Computed values

## LiLu4Ge4 [Pnma, No. 62]
r2SCAN, harmonic results
one-dimensional root-mean-square displacement of germanium at 298 K from r2SCAN: 0.0824 Å